Calculations on orthorhombic ZrWC2 [Pmm2] with DFT-LDA yield a volume of the unit cell of 45.90 Å³ and a number of formula units Z of 1.